Computed values

Task: estimate the PBE result for Tl₂Ni₃S₄ (Fddd).
Answer: enthalpy of formation -0.40 eV atom⁻¹

Q: What does r²SCAN give for BaCuGe (P6₃/mmc)?
A: The enthalpy of formation is -0.42 eV atom⁻¹.

Task: estimate the PBE result for BiRhTe (Pca21).
Answer: enthalpy of formation -0.35 eV atom⁻¹

Task: estimate the r2SCAN+U result for Rb2KCoF6 (P-1).
Answer: enthalpy of formation -2.74 eV atom⁻¹